First-principles data

cubic rubidium thallium fluoride (Rb3TlF6) [No. 225] by r2SCAN meta-GGA (remark: without LO-TO splitting) -> maximum zone-center phonon frequency (no LO-TO splitting) 493 cm-1
beta-H2CdO2, biaxially strained by -1.6% in the (0001) plane by PBE+D3(BJ) (remark: doubtful) -> d_min(H–first shell) 0.983 angstrom, maximum first-shell bond length around hydrogen 0.983 angstrom